At the r²SCAN + SOC level, holes in tetragonal SrTiO$_3$ [I4/mcm] shows a largest ratio of power factor to scattering time at 300 K of 34 ×10¹⁰ W/(m K² s), a largest ratio of power factor to scattering time at 600 K of 69 ×10¹⁰ W/(m K² s) and a largest ratio of power factor to scattering time at 900 K of 90 ×10¹⁰ W/(m K² s).

According to HSE06 + SOC, n-type conduction in YOF [P2$_1$/c] has a maximum PF/τ at 900 K with a Seebeck coefficient of at least 100 μV/K in magnitude of 16 ×10¹⁰ W/(m K² s).